Calculated properties

Within DFT (r2SCAN), InCu<sub>2</sub>Sc (P6<sub>3</sub>/mmc) is found to have a bare Drude plasma energy of 2.80 eV, an energy of the lowest plasmon mode of 12.87 eV, a quasi-static Q<sub>LSPR</sub> (−ε<sub>1</sub>/ε<sub>2</sub>) at 633 nm of 0.04, a solar absorptance of an opaque sample of 48 %, a visible transmittance T<sub>vis</sub> at a film thickness of 10 nm of 27 % and a bandwidth of hyperbolic dispersion of 0.00 eV.

Pu<sub>2</sub>CdCs<sub>3</sub>S<sub>6</sub> (C2/m) was studied in r2SCAN+rVV10, where its energy above the hull (EAH) equals 20 meV/atom, its cohesive energy (E<sub>coh</sub>) equals 4.09 eV/atom, its density ρ equals 5.71 g/cc and its formation enthalpy with spin-orbit coupling equals -1.630 eV/atom.

The (100) surface plane of Cu<sub>2</sub>Y<sub>2</sub>O<sub>5</sub> (Pnma) (CuO<sub>2</sub> termination above CuO<sub>2</sub> and Y<sub>4</sub>O<sub>2</sub>, from the bulk band edges) was studied in DFT (r2SCAN), where its surface electron affinity equals 4.59 eV.

Ir<sub>4</sub>YB<sub>4</sub> (P4<sub>2</sub>/n) was studied in DFT (r2SCAN), where its imaginary part of the dielectric constant due to interband transitions at 3 eV equals 14 and its imaginary part of the dielectric constant due to interband transitions at 5 eV equals 10.

Ni<sub>2</sub>LaMgAs<sub>2</sub> (P-3m1) was studied in DFT (r2SCAN), where its volume per atom equals 17.3 Å^3/atom.

Within DFT (r2SCAN), BiMgTeO6 (P-31c) is found to have a minimum Te–O interatomic distance of 1.93 Å, a minimum Mg–O interatomic distance of 2.06 Å and a minimum Bi–O interatomic distance of 2.27 Å.

UCs<sub>3</sub>Cl<sub>6</sub> (P2<sub>1</sub>/c) was studied in hybrid DFT (HSE06), where its computed smallest direct gap equals 2.94 eV.

ordered In<sub>0.75</sub>Ga<sub>0.25</sub>Se (R3m) (-1.6% strain applied along the [11-20] axis) was studied in r2SCAN+D3(BJ) (remark: without LO-TO splitting), where its highest Γ-point phonon frequency equals 265 cm^-1.

Within SevenNet-l3i5 (machine-learned potential), IrBaF<sub>6</sub> (R-3m) (ε<sub>biax</sub> = +1.5% in the (11-20) plane) is found to have a frequency of the lowest Γ-point optical mode (negative values denote imaginary frequencies) of 19.52 cm^-1.

Within MACE-MPA-0 (machine-learned potential), ordered Cu<sub>2</sub>ZnSn<sub>0.5</sub>Ge<sub>0.5</sub>Se<sub>4</sub> (Amm2) is found to have a G<sub>VRH</sub> of 21.90 GPa, a polycrystalline Young's modulus (Hill) of 58.23 GPa, a maximum zone-centre phonon frequency ω<sub>max</sub> of the modelled cell of 237.2 cm^-1, an excess enthalpy over a mechanical mixture of I-42m Cu<sub>2</sub>ZnSnSe<sub>4</sub> and I-42m Cu<sub>2</sub>ZnGeSe<sub>4</sub> of 3.393 meV/atom, a Poisson's ratio (Voigt–Reuss–Hill average) of 0.330 and a longitudinal wave velocity of the polycrystalline aggregate of 3.998 km s⁻¹.

Within r2SCAN+D3(BJ), ZnSrC<sub>2</sub>O<sub>6</sub> (R-3) (ε<sub>biax</sub> = +1.5% in the (10-10) plane) is found to have a static relative permittivity of 11.4.

Within DFT (r2SCAN), Ba substituting for Ca in CaNi3Al2 (P6/mmm) (1 in 6) is found to have an a-axis length of 5.291 Å, a c-axis length of 3.756 Å, an average of the 18 shortest interatomic distances from the doping site of 3.245 Å and a ΔV/V (per-atom volumes) of 1.975 %.

AuIrSr<sub>5</sub> (C2/c) was studied in DFT (r2SCAN), where its volume per atom equals 43.2 Å^3/atom.

Ga<sub>3</sub>Pt<sub>4</sub>La<sub>2</sub>Ca (P-4m2) was studied in DFT (r2SCAN), where its minimum Pt–Ga interatomic distance equals 2.51 Å, its minimum Ca–Pt interatomic distance equals 2.80 Å and its minimum La–Pt interatomic distance equals 3.28 Å.

CaPO<sub>3</sub> (P2<sub>1</sub>/c) was studied in DFT (r2SCAN), where its c<sub>V</sub>(298 K) equals 0.726 kJ/(kg K).

A C–F defect pair (C<sub>O</sub>–F<sub>O</sub>) in bixbyite In<sub>2</sub>O<sub>3</sub> (Ia-3) was studied in DFT (r2SCAN) (remark: C_O–F_O(+7) may not be converged; C_O(+6) may not be converged), where its E<sub>b</sub> for (C<sub>O</sub>–F<sub>O</sub>) (q = +7) formed from C<sub>O</sub> (q = +6) + F<sub>O</sub> (q = +1) (energy released on pairing) equals -1.69 eV.

A Pb dopant on a Bi site (Pb<sub>Bi</sub>) in LuBiB<sub>2</sub>O<sub>6</sub> (R-3) (optimal growth conditions for forming the defect) was studied in r2SCAN with HSE06 band edges, where its formation energy E<sub>f</sub> of the defect with charge 0 for a Fermi level at the top of the valence band equals 0.90 eV and its formation energy E<sub>f</sub> of the defect with charge -1 for a Fermi level at the top of the valence band equals 2.38 eV.

Ag<sub>3</sub>AuLa<sub>2</sub> (Pmm2) (at 4 GPa) was studied in r2SCAN+SOC, where its volume per atom equals 23.1 Å^3/atom.

Within DFT (r2SCAN), the (110) surface plane of ZnRh<sub>5</sub>W<sub>4</sub> (P4/mmm) (7.8 Å thick film) is found to have a workfunction of 4.72 eV.

Within DFT (r2SCAN), CaSnTeO6 (P-31c) is found to have a main component V<sub>zz</sub> of the EFG tensor at Ca of -0.66 ×10²¹ V/m², an EFG asymmetry (Ca) of 0.00, a modulus of the calcium nuclear quadrupole coupling e²Qq/h of 0.652 MHz, a highest ν<sub>NQR</sub>(Ca) of 0.140 MHz, a main component V<sub>zz</sub> of the EFG tensor at Sn of 6.70 ×10²¹ V/m² and an EFG asymmetry (Sn) of 0.00.

Within r2SCAN+rVV10, amorphous Hf90Lu10 oxynitride with 50% N (remark: a learned potential made the glass) is found to have a high-frequency dielectric constant of 6.03 and an ε<sub>s</sub> of 27.3.

InBiNa<sub>4</sub>O<sub>6</sub> (C2) was studied in DFT (r2SCAN), where its bulk/shear modulus ratio equals 1.56, its compressional wave velocity equals 5.22 km s⁻¹, its sound velocity v<sub>T</sub> (shear mode) equals 3.07 km s⁻¹, its mean sound speed equals 3.40 km s⁻¹, its Debye temperature equals 435 K and its minimal lattice thermal conductivity (k<sub>min</sub>) equals 1.2 W/m·K.

Within r2SCAN+U+rVV10, belloite (CuOHCl) is found to have an energy above the hull (EAH) of 0.0 meV/atom and a density ρ of 3.83 g/cc. In the lab, CuOHCl (hexagonal) shows a density of 3.78 g/cm³.

SnFe<sub>6</sub>K<sub>6</sub>Si<sub>17</sub>O<sub>48</sub> (P1) was studied in r2SCAN+U, where its density ρ equals 2.78 g/cc.